According to PBE, CoSiTi in Pnma, no. 62 has a cell volume (12 atoms) of 156.8 Å³.
At the r2SCAN level, B2DyNi2 in C2/c, no. 15 shows a cell volume (Z = 4) of 239.0 Å³.
At the r2SCAN level, As14Au14Ba13 in P-3, no. 147 shows a cell volume (41 atoms) of 1151 Å³ and a volume per atom of 28.07 Å³.
According to MACE-MPA-0 (machine-learned potential), CaZn5 in P6/mmm, no. 191 has a cell volume of 106.1 Å³ and a number of formula units Z of 1.
According to r2SCAN+rVV10, CoPtSe4 in P2/m, no. 10 has a cell volume of 114.3 Å³, a number of atoms in the cell of 6 and a volume per atom of 19.05 Å³.
At the MEAM (force field) level, NiTi2 in Cmcm, no. 63 shows a cell volume (Z = 8) of 363.0 Å³.
According to r2SCAN+U, Bi2CsFe2O7 in P312, no. 149 has a cell volume of 208.0 Å³ and a number of atoms in the cell of 12.
According to PBE, Hf2O8TaV in P2/m, no. 10 has a cell volume (Z = 1) of 144.8 Å³.
At the r2SCAN level, Ag4IrSc5 in P4/mmm, no. 123 shows a cell volume of 191.9 Å³ and a number of formula units Z of 1.
At the EAM (force field) level, AgAl3Ti4 in I4/mmm, no. 139 shows a cell volume (Z = 2) of 282.0 Å³.
At the PET-OMat-S (machine-learned potential) level, Pb7Se6Te in C2/m shows a cell volume (28 atoms) of 861.3 Å³ and a volume per atom of 30.76 Å³.
According to r2SCAN, Pd5Sn in R32 has a cell volume (hexagonal axes, Z = 3) of 281.3 Å³.
According to rev-vdW-DF2, Se3Ta2Te in P3m1, no. 156 has a cell volume of 140.0 Å³ and a number of formula units Z of 1.
At the r2SCAN level, BaGaGe5 in Cm, no. 8 shows a cell volume of 351.4 Å³, a number of atoms in the cell of 14 and a volume per atom of 25.10 Å³.
At the PBE level, Mg3Sn in Cmmm, no. 65 shows a cell volume of 186.3 Å³ and a number of formula units Z of 2.
According to r2SCAN, As4Be2GeSi in P1, no. 1 has a cell volume (16 atoms) of 310.7 Å³ and a volume per atom of 19.42 Å³.
At the PET-MAD-S 1.6 (machine-learned potential) level, Ga3NPAs in Cm shows a cell volume of 421.6 Å³, a number of atoms in the cell of 24 and a volume per atom of 17.57 Å³.
At the HSE12s+SOC level, CaInLiY in F-43m, no. 216 shows a cell volume (16 atoms) of 436.9 Å³.
At the PBEsol level, rocksalt potassium hydride shows a cell volume (Z = 4) of 173.1 Å³.
At the r2SCAN level, AlCsSe3Zn in C2221, no. 20 shows a cell volume (24 atoms) of 744.5 Å³.
According to PBE0, ZnCN2 (zinc carbodiimide) in I-42d, no. 122 has a cell volume of 429.1 Å³, a number of formula units Z of 8 and a volume per atom of 13.41 Å³.
According to r2SCAN+rVV10, AsCuGeTe in R3m, no. 160 has a cell volume (hexagonal axes) of 290.5 Å³ and a number of atoms in the cell of 12.
According to MACE-MPA-0 (machine-learned potential), Co3InN in Pm-3m, no. 221 has a cell volume of 56.50 Å³ and a number of formula units Z of 1.
At the PBE+D3(BJ) level, wurtzite indium monoantimonide in P63mc, no. 186 shows a cell volume (4 atoms) of 140.2 Å³.
At the PBE level, CaO6SbTa in F-43m, no. 216 shows a cell volume of 500.4 Å³ and a number of atoms in the cell of 36.
At the r2SCAN level, HfSe in Pnma shows a cell volume of 158.1 Å³ and a number of atoms in the cell of 8.
At the r2SCAN+rVV10 level, CoITe in Pmmn, no. 59 shows a cell volume (Z = 2) of 157.6 Å³ and a volume per atom of 26.27 Å³.
According to MACE-MPA-0 (machine-learned potential), CdCuO2 in P21/m, no. 11 has a cell volume of 109.6 Å³ and a number of atoms in the cell of 8.
At the PET-OMAD-S (machine-learned potential) level, BInPSb in Pmm2, no. 25 shows a cell volume (4 atoms) of 85.00 Å³ and a volume per atom of 21.25 Å³.
At the SCAN+rVV10 level, AuBa2O4Sc in P4/mmm, no. 123 shows a cell volume (8 atoms) of 140.1 Å³ and a volume per atom of 17.51 Å³.
According to r2SCAN, Mo8NbW2 in C2/m, no. 12 has a cell volume (Z = 2) of 349.1 Å³.
According to HISS, AuCoIr2Y2 in C2/m, no. 12 has a cell volume (Z = 2) of 216.4 Å³ and a volume per atom of 18.03 Å³.